## K₄Sm₃NpS₈ in R-3m
r2SCAN+rVV10 results
average volume per atom: 26.7 Å3/atom

## V₂SbO₆ in P4₂nm
r2SCAN+U results
Neel temperature: 53 K
mean-field ordering temperature: 95 K
Curie–Weiss temperature: 59 K
bandwidth of the spin-wave dispersion: 76 meV
maximum magnon velocity: 2.8 km s⁻¹
min. magnon speed: 2.1 km s⁻¹